Computed values

Crystal & Space group & Functional & Result \\
\hline
Co2Ni3Ga4 & P-31m & DFT (r2SCAN) & volume of the conventional unit cell 213.3 Å³; number of atoms in the cell 18; volume per atom 11.85 Å³ \\
Mn2ScO6 & P-31m & r2SCAN+U & volume of the conventional unit cell (9 atoms) 92.43 Å³; volume per atom 10.27 Å³ \\
Nb3C2 & Fddd & DFT (r2SCAN) & volume of the conventional unit cell 1050 Å³; number of atoms in the cell 80 \\
Fe3SiO & Cmcm & HISS & volume of the conventional unit cell (20 atoms) 240.0 Å³ \\